[anisotropic Eliashberg theory in r2SCAN] Ca2H2Br (space group P-3m1): Tc within anisotropic Migdal-Eliashberg theory at the r2SCAN level = 0.5 K
[anisotropic Eliashberg theory in r2SCAN] tetragonal YRhSi3 (space group I4mm): Tc within anisotropic Migdal-Eliashberg theory at the r2SCAN level = 1.6 K
[anisotropic Eliashberg theory in r2SCAN] orthorhombic LaGeH (space group Cmcm): Tc within anisotropic Migdal-Eliashberg theory at the r2SCAN level = 0.0 K
[anisotropic Eliashberg theory in r2SCAN] tetragonal Pd3Hg (space group I4/mmm): Tc within anisotropic Migdal-Eliashberg theory at the r2SCAN level = 0.0 K